Computed values

Calculations on monoclinic C₁₆H₁₅BrN₂O₂ [#9] with HSE06 yield a theoretical electronic band gap of 2.1 eV.